[r²SCAN shifted to the HSE06 gap with spin–orbit coupling] KBi(SO4)Cl2 (space group P212121): refractive index n (λ → ∞) = 1.81, high-frequency dielectric constant = 3.27, refractive index at 589 nm = 1.86, Δn(λ → ∞) = 0.065, 589 nm birefringence = 0.082, Abbe number (ν_d) = 24
[r²SCAN+rVV10 shifted to the HSE06 gap] C10H16N2O8 (space group P-1): refractive index n (λ → ∞) = 1.67, high-frequency dielectric constant = 2.78, refractive index at 589 nm = 1.70, Δn(λ → ∞) = 0.374, 589 nm birefringence = 0.419, Abbe number (ν_d) = 30